Simulation summary

crystal	symmetry	system	functional	result	experiment
K3FeO3	C2/m	at 300 K	r²SCAN+U	ω at 50% κ_ph accumulation 48 cm⁻¹; ω at 90% κ_ph accumulation 238 cm⁻¹	-
tetragonal Cs₂PbCl₂At₂	I4/mmm	at 1.5 GPa	BEEF-vdW	lowest zone-centre optic mode frequency (negative when imaginary) 22.25 cm⁻¹	-
tetragonal ZrO₂ (zirconium dioxide)	P4₂/nmc	spin-paired calculation	r²SCAN	E_f -3.71 eV per atom	ZrO2 (α, monoclinic, P21/c): formation enthalpy = -263.04 kcal/mol, or -3.8022 eV/atom (single crystal, 298.15 K)
Ba3Au2P4	C2/m	-	HSE06	E_f -0.86 eV per atom	-